DFT results

cubic Ga1 O6 Ru1 Sr2 (Fm3̄m, #225)
functional: HSE
remark: not the ground state
V/N: 12 Å^3/atom

orthorhombic ZnSb (Pbca)
functional: r²SCAN+rVV10 shifted to the HSE06 gap
calculated absorption onset relative to the band gap: 0.29 eV
direct absorption onset at α = 10 μm⁻¹: 1.56 eV
direct absorption coefficient at 589 nm: 57 per μm
ideal solar cell efficiency for a 0.5 μm thick absorber with direct absorption only: 14.0 %

tetragonal Cu1 In8 Mg2 (P4/mmm, #123)
functional: r²SCAN
ε2^inter(3 eV): 4.9
ε2^inter(5 eV): 1.6

ZrSiO4 (I41/amd), Al on Si's site next to a vacancy of O
functional: HSE
total magnetization for charge state q = +2: 1 Bohr magnetons
total magnetization for charge state q = +1: 0 Bohr magnetons
total magnetization for charge state q = 0: 1 Bohr magnetons
total magnetization for charge state q = -1: 0 Bohr magnetons
total magnetization for charge state q = -2: 1 Bohr magnetons

orthorhombic La5 P4 Se1 (Immm, #71)
functional: r²SCAN+rVV10
K0: 78 GPa

M-type HoTaO₄, interstitial holmium
functional: r²SCAN with HSE06 band edges
remark: 4f levels left out
triple acceptor level (2-/3-) above Ev: 5.31 eV
triple acceptor level (2-/3-) below Ec: 0.41 eV

orthorhombic K2 Se3 (Cmc2₁, #36)
functional: r²SCAN+rVV10
electron effective mass along a: 0.25 mₑ
electron m* (∥ c): 0.54 mₑ
electron m* (∥ b): 7.2 mₑ

rhombohedral Mo3 Si2 W3 (R32, #155), 1/1 SL
functional: PET-OMat-S (machine-learned potential)
Debye temperature ΘD from the average sound velocity: 463.6 K

triclinic C₁₂H₁₆NiO₂S₈ (P1̄, #2)
functional: r²SCAN+rVV10
me* (17° from [101]): 2.4 mₑ
me* (8° from [101̄]): 7.5 mₑ
me* at 9° from the (010) plane normal: 12 mₑ

YPtSn2 (Cmcm)
functional: r²SCAN
Sn 5p PDOS per atom integrated over occupied states: 2.8
EF-referenced center of mass of the occupied Sn 5p partial DOS: -3.70 eV

orthorhombic Ge1 In1 La1 (Cmcm, #63)
functional: r²SCAN
In 5p PDOS per atom integrated over occupied states: 1.9
EF-referenced center of mass of the occupied In 5p partial DOS: -2.54 eV
Ge 4s PDOS per atom integrated over occupied states: 1.3
EF-referenced center of mass of the occupied Ge 4s partial DOS: -8.20 eV
Ge 4p PDOS per atom integrated over occupied states: 2.8
EF-referenced center of mass of the occupied Ge 4p partial DOS: -2.03 eV

monoclinic Pt1 Ta1 Te3 (P2₁/m, #11)
functional: r²SCAN+rVV10
calculated density: 9.76 g/cc
signed distance to the hull of all other phases (positive above): 81 meV atom⁻¹
cohesion energy: 4.78 eV atom⁻¹
D(EF): 0.37 per eV per atom

cubic Al2 Pt1 Ru1 (Fm3̄m, #225)
functional: r²SCAN
mean Bader basin volume V_Bader of Ru: 20.7 Å3
mean Bader basin volume V_Bader of Pt: 24.3 Å3
mean Bader basin volume V_Bader of Al: 4.6 Å3

orthorhombic Ir1 Se2 (Pnma, #62)
functional: r²SCAN
B/G ratio: 1.84
vl: 4.54 km s⁻¹
transverse sound velocity: 2.55 km s⁻¹
average elastic wave velocity vm: 2.84 km s⁻¹
Debye characteristic temperature: 312 K
κ_min: 0.73 W m⁻¹ K⁻¹

orthorhombic Ag1 La1 Mg2 (Cmcm, #63)
functional: r²SCAN
V/N: 25 Å^3/atom

orthorhombic Cd1 O5 Sn2 (Cmcm, #63), wavelength: 355, thickness: 2000, diameter: 80, bias: 5, gap: HSE06, bands: semilocal
functional: HSE06, with r²SCAN's spin-orbit correction
calculated bandgap of the photodiode absorber: 2.14 eV

rhombohedral Cl8 Co2 Cr1 Tl1 (R3̄, #148)
functional: r²SCAN+U+rVV10
in-plane (ab) electron effective mass: 6.1 mₑ
electron m* (∥ c): 2.6 mₑ

monoclinic B4 C1 (Cm, #8), CB electrons
functional: HSE06 + SOC
(PF/τ)_max (300 K): 21 ×10¹⁰ W/(m K² s)
(PF/τ)_max (600 K): 60 ×10¹⁰ W/(m K² s)
(PF/τ)_max (900 K): 99 ×10¹⁰ W/(m K² s)

TaS2H (R3m), sheet, 4 layers
functional: rev-vdW-DF2
remark: doubtful
surface EA: 4.4 eV

tetragonal Co1 La1 Mn1 Si2 (I4̄m2, #119), (001) surface plane, outermost layer La, subsurface Si
functional: r²SCAN
workfunction: 2.4 eV

tetragonal Ca1 Ru2 Si2 Y1 (P4mm, #99)
functional: r²SCAN
partial DOS of Ca 3d states at EF per eV and Ca atom: 0.51
partial DOS of Y 4d states at EF per eV and Y atom: 0.81
partial DOS of Ru 4d states at EF per eV and Ru atom: 0.44
partial DOS of Si 3p states at EF per eV and Si atom: 0.28

HfPt2Zn (I4/mmm)
functional: r²SCAN
electronic density of states N(EF) with SO coupling: 0.06 per eV per atom
binding energy per atom relative to free atoms (SOC included): 5.40 eV atom⁻¹

TaMoN(001)/SrTiO₃(100) Schottky contact
functional: r²SCAN+rVV10 with HSE06 band edges
remark: this method failed a lab check: a barrier's change between two metals on one substrate
n-type Schottky barrier: 0.0358 eV
p-type Schottky barrier: 3.30 eV

monoclinic Co1 Sc1 Zr1 (Cm, #8)
functional: r²SCAN
ΔEf: -0.1 eV atom⁻¹